First-principles data

r2SCAN+rVV10 predicts that orthorhombic CsCrI3 [Pbcn, #60] has a ρ of 4.85 g cm⁻³, an energy relative to competing phases of -6 meV per atom and an energy of cohesion of 2.87 eV/atom.
r2SCAN+rVV10 predicts that hexagonal Ca3TlN [P63/mmc, #194] has a ρ of 4.46 g cm⁻³, an energy relative to competing phases of 53 meV per atom, an energy of cohesion of 3.52 eV/atom and a density of states at the Fermi level of 0.40 per eV per atom.
r2SCAN predicts that monoclinic Lu2Co15Cu2 [C2/m, #12] has a ρ of 9.53 g cm⁻³, an energy relative to competing phases of 22 meV per atom, an energy of cohesion of 4.67 eV/atom and a density of states at the Fermi level of 0.71 per eV per atom.
r2SCAN gives tetragonal NiCo2FeSe4 [I-42m, #121] a ρ of 5.59 g cm⁻³, an energy of cohesion of 3.91 eV/atom and a density of states at the Fermi level of 0.374 per eV per atom.
r2SCAN+rVV10 gives tetragonal KNa5Bi2 [I41/amd, #141] a ρ of 4.17 g cm⁻³, an energy relative to competing phases of 7 meV per atom and an energy of cohesion of 1.97 eV/atom.
r2SCAN gives orthorhombic Ba2InBSe5 [Pmc21, #26] a ρ of 4.89 g cm⁻³, an energy relative to competing phases of 24 meV per atom and an energy of cohesion of 4.17 eV/atom.
r2SCAN gives orthorhombic RhVO4 [Pnc2, #30] a ρ of 6.01 g cm⁻³ and an energy of cohesion of 5.42 eV/atom.
r2SCAN+U predicts that monoclinic Na2NiTcO4 [P2/c, #13] has a ρ of 5.15 g cm⁻³ and an energy relative to competing phases of -8 meV per atom.
r2SCAN+rVV10 predicts that RbPaSe3 [P63/mmc] has a ρ of 5.36 g cm⁻³, an energy relative to competing phases of 59 meV per atom and an energy of cohesion of 4.65 eV/atom.
r2SCAN gives orthorhombic Na2CuAlP2 [Ibam, #72] a ρ of 3.08 g cm⁻³ and an energy of cohesion of 3.33 eV/atom.
As measured, Sr(ClO2)2 (phase not stated) has a density of 3.23 g/cm³ (298 K). r2SCAN predicts that orthorhombic Sr(ClO2)2 [Ccce, #68] has a ρ of 3.27 g cm⁻³, an energy relative to competing phases of 300 meV per atom and an energy of cohesion of 3.19 eV/atom.
r2SCAN+U predicts that rhombohedral Ca2MnTeO6 [R-3, #148] has a ρ of 4.84 g cm⁻³ and an energy relative to competing phases of 28 meV per atom.
r2SCAN predicts that rhombohedral Yb3YMg3Al [R-3m, #166] has a ρ of 5.46 g cm⁻³, an energy of cohesion of 2.54 eV/atom and a density of states at the Fermi level of 0.836 per eV per atom.
r2SCAN predicts that tetragonal ReSiP [I4mm, #107] has a ρ of 10.23 g cm⁻³, an energy of cohesion of 5.02 eV/atom and a density of states at the Fermi level of 0.559 per eV per atom.
In experiments on MoO3 (Pnma), the density is 4.7 g/cm³ (rhombic). r2SCAN+D4 predicts that alpha-MoO3 [Pnma, #62] has a ρ of 4.76 g cm⁻³ and an energy relative to competing phases of 26 meV per atom.
PBE gives triclinic Fe3F10 [P-1, #2] a ρ of 3.13 g cm⁻³, an energy relative to competing phases of 9 meV per atom and an energy of cohesion of 4.11 eV/atom.
r2SCAN predicts that lead-tin yellow type I (Pb2SnO4) [P42/mbc, #135] has a ρ of 8.06 g cm⁻³, an energy relative to competing phases of -24 meV per atom and an energy of cohesion of 4.43 eV/atom.
rev-vdW-DF2 gives rhombohedral Cd2ZnTe3 [R3m, #160] a ρ of 5.63 g cm⁻³ and an energy relative to competing phases of 18 meV per atom.
r2SCAN+rVV10 gives elpasolite Cs2NaYF6 [Fm-3m, #225] a ρ of 4.55 g cm⁻³ and an energy relative to competing phases of -36 meV per atom.
r2SCAN predicts that orthorhombic Na2SbH [Cmcm, #63] has a ρ of 2.69 g cm⁻³ and an energy relative to competing phases of 43 meV per atom.
PBE gives orthorhombic Rb2AgNbSe4 [Fddd, #70] a ρ of 4.16 g cm⁻³, an energy relative to competing phases of -132 meV per atom and an energy of cohesion of 3.64 eV/atom.
r2SCAN+rVV10 predicts that CdCl2-type NiO2 has a ρ of 5.17 g cm⁻³ and an energy of cohesion of 4.46 eV/atom.
r2SCAN gives Tb2ScNi2 [C2/m] a ρ of 7.57 g cm⁻³, an energy relative to competing phases of 31 meV per atom and a density of states at the Fermi level of 0.85 per eV per atom.
r2SCAN gives orthorhombic VPtSi [Pnma, #62] a ρ of 10.53 g cm⁻³ and an energy of cohesion of 5.79 eV/atom.
r2SCAN+rVV10 predicts that triclinic TaSbIF7 [P-1, #2] (spin-unpolarized) has a ρ of 5.02 g cm⁻³ and an energy of cohesion of 4.66 eV/atom.
When Ca5Ga2N4 (phase not stated) is measured, the density is 3.42 g/cm³ (orthorhombic, X-ray density). r2SCAN gives orthorhombic Ca5Ga2N4 [Cmce, #64] a ρ of 3.43 g cm⁻³, an energy relative to competing phases of -10 meV per atom, an energy of cohesion of 4.14 eV/atom and a density of states at the Fermi level of 0.22 per eV per atom.
r2SCAN predicts that tetragonal MgPdH [P4/mmm, #123] has a ρ of 6.17 g cm⁻³, an energy relative to competing phases of 17 meV per atom and a density of states at the Fermi level of 0.19 per eV per atom.
Experimentally, LuCuSe2 (trigonal, P-3) has a density of 7.35 g/cm³ (X-ray). r2SCAN+D4 gives orthorhombic LuCuSe2 [Pnma, #62] a ρ of 7.44 g cm⁻³ and an energy relative to competing phases of 21 meV per atom.
PBE predicts that rhombohedral LaYbO2 [R-3m, #166] has a ρ of 9.23 g cm⁻³, an energy relative to competing phases of 27 meV per atom, an energy of cohesion of 5.86 eV/atom and a density of states at the Fermi level of 0.53 per eV per atom.
r2SCAN+rVV10 predicts that Na2SrHgSb2 [P21/m] has a ρ of 5.47 g cm⁻³, an energy relative to competing phases of 13 meV per atom, an energy of cohesion of 2.45 eV/atom and a density of states at the Fermi level of 0.02 per eV per atom.
r2SCAN predicts that tetragonal Cr2CoAl2Si4 [I4/mmm, #139] has a ρ of 5.05 g cm⁻³, an energy relative to competing phases of 50 meV per atom, an energy of cohesion of 4.45 eV/atom and a density of states at the Fermi level of 0.09 per eV per atom.
r2SCAN+U predicts that orthorhombic Fe2V2O5F3 [Amm2, #38] has a ρ of 4.56 g cm⁻³ and an energy relative to competing phases of 56 meV per atom.